Calculated properties

Compound	Symmetry	Theory	Fröhlich α (holes)	h⁺ polaron binding energy [meV]	Polaronic hole mass [m_0]	Average ħω_LO [meV]
SrCa₅Se₆ (strontium calcium selenide)	No. 12	r2SCAN+rVV10 and r2SCAN	1.73	56	1.0	32
Ba₃SrCa₂Te₆ (barium strontium calcium telluride)	No. 12	r2SCAN+rVV10 and r2SCAN	1.57	33	0.61	21